First-principles data

1. (0001) GeAs$_{2}$Te$_{4}$ surface [R$\bar{3}$m]: HSE06, as a correction to r2SCAN+rVV10 surface ionization energy (HSE06) 4.44 eV, EA (HSE06, most stable surface) 4.09 eV
2. Sc6Ga2N [Fm-3m]: r2SCAN B 81.4 GPa
3. C$_{2}$H$_{5}$KN$_{3}$O$_{3}$PS$_{2}$ [P$\bar{1}$]: r2SCAN+rVV10 and r2SCAN Fröhlich coupling constant α for electrons 6.65, α$_{h}$ 7.74, effective LO phonon energy ħω_LO 48 meV
4. LiRh2Ge [Fm-3m], on the lattice of LiCu2Ge: r2SCAN electrical resistivity at 300 K 3.4 μΩ-cm
5. ordered Mo$_{0.25}$W$_{0.75}$Te$_{2}$ [Imm2]: r2SCAN+rVV10 lattice parameter along the a axis 3.546 angstrom, b-axis lattice constant 28.45 angstrom, c 6.142 angstrom, mass density 8.941 g/cc, average distance from each atom to its closest neighbor 2.725 angstrom, smallest first-neighbour distance of tungsten 2.723 angstrom
6. BaMnF5 [C2/c]: r2SCAN+U electron DOS effective mass 17 m₀, effective density of states at the conduction band edge at 300 K 1.8e+21 per cm³, splitting between the lowest CB and the next like-spin CB 1.72 eV, effective mass of holes 3.3 m₀, hole DOS effective mass 13 m₀, effective density of states at the valence band edge at 300 K 1.1e+21 per cm³
7. Li$_{2}$TlInS$_{4}$ [I$\bar{4}$]: HSE06 theoretical minimum vertical gap between the valence and conduction bands 2.58 eV, theoretical E$_{gap}$ with SO coupling 2.56 eV, theoretical lowest direct energy gap with spin–orbit effects 2.56 eV
8. TlIn7P8S32 [P-4]: HSE06+D3 theoretical E$_{gap}$ with SO coupling 2.71 eV, mass density 3.41 g/cc, formation energy ΔE$_{cp}$ relative to the most competing phases 14 meV/atom
9. Gd$_{7}$O$_{12}$ [R$\bar{3}$], 300 K: r2SCAN median mean free path of heat-carrying phonons 25 nm, median group speed of heat-conducting phonon modes 2.6 km s⁻¹, median relaxation time τ of the heat carriers 8.3 ps
10. HfTi2Ni4Sb4 [I-42m], electrons: HSE06 + spin-orbit coupling thermopower at 900 K for a doping level of 1e+18 cm⁻³ -220 uV/K, thermopower at 900 K for a doping level of 1e+19 cm⁻³ -482 uV/K, thermopower at 900 K for a doping level of 1e+20 cm⁻³ -314 uV/K, thermopower at 900 K for a doping level of 1e+21 cm⁻³ -138 uV/K
11. ZnInGaTe$_{2}$Se$_{2}$ [C2]: r2SCAN+rVV10 and r2SCAN α$_{h}$ 0.594, polaron binding energy E$_{p}$ (holes) 14 meV, h⁺ polaron eff. mass 0.34 m₀, effective LO phonon energy ħω_LO 24 meV
12. LiCa$_{2}$InGe$_{2}$ [Pnma]: r2SCAN shifted to the HSE06 gap theoretical offset of the absorption onset above the band gap 0.43 eV, photon energy at which the direct absorption coefficient reaches 10 μm⁻¹ 1.46 eV, absorption coefficient at 589 nm from direct transitions 48 per μm, ideal solar cell efficiency η (thickness L = 0.5 μm, direct absorption) 4.7 %
13. RaEuCuFeO5 [P4mm]: HSE06 theoretical minimum vertical gap between the valence and conduction bands 2.85 eV
14. Rb3KFe2O8 [P-3m1]: r2SCAN+U E above hull 77 meV/atom, mass density 3.47 g/cc
15. C$_{6}$H$_{13}$N$_{15}$O$_{5}$ [P$\bar{1}$]: r2SCAN+rVV10 shifted to the HSE06 gap long-wavelength refractive index 1.77, high-frequency dielectric constant 3.13, n(589 nm) 1.82, double refraction at long wavelengths 0.411, birefringence Δn at 589 nm 0.477, Abbe coefficient 20
16. C$_{8}$H$_{16}$O$_{6}$S$_{4}$Sn [C2/c], 119Sn Mössbauer resonance: r2SCAN+rVV10 δ(Sn) relative to CaSnO$_{3}$ or SnO$_{2}$ 0.71 mm/s, QS(Sn) -1.42 mm/s, V$_{zz}$(Sn) 15.6 ×10²¹ V/m², Sn-site field-gradient asymmetry parameter 0.78
17. Ca$_{2}$RhIrSb$_{2}$ [Ibam], 193Ir Mössbauer resonance: r2SCAN δ$_{IS}$ (Ir, rel. to Ir metal) -1.01 mm/s
18. KNaGeO$_{3}$ [Pna2$_{1}$]: r2SCAN position of the strongest Raman peak 464 cm-1, area % of the strongest Raman peak 22, scattering efficiency of the strongest Raman-active phonon 42 ×10⁻⁹ per cm per sr, total Raman scattering efficiency 190 ×10⁻⁹ per cm per sr, mean optical dielectric constant 2.69
19. MgCu$_{2}$Ga [P4/mmm], strained +3.6% in shear between [100] and [001]: SevenNet-l3i5 (machine-learned potential) (remark: without LO-TO splitting) highest optical phonon frequency at Γ 306 cm-1
20. FeCo$_{6}$Ni$_{5}$ [Immm]: r2SCAN worst-axis resistivity scaling figure of merit ρ$_{0}$ × λ 8.70 ×10⁻¹⁶ Ω m², spin polarization P of the electric current 74 %
21. Sc$_{2}$GaF$_{9}$ [P$\bar{3}$m1]: r2SCAN volume per atom 15.3 Å^3/atom
22. KFe$_{3}$(HPO$_{4}$)$_{2}$(H$_{2}$PO$_{4}$)F$_{2}$ [C2/c]: HSE06 max abs(m) in Fe atomic spheres 3.46 μB
23. AlB$_{5}$P$_{5}$As [Pm], uniaxial [010] strain of +2%: PET-OMat-S (machine-learned potential) energy relative to the unstrained structure 3.443 meV/atom, σ (uniaxial, tension positive) 4.141 GPa
24. SRO [Cmcm]: r2SCAN ΔH$_{f}$ -2.02 eV per atom